Computed values

YPt4In (C2/m)
functional: r2SCAN
unit cell volume: 451.9 Å³
number of atoms in the cell: 24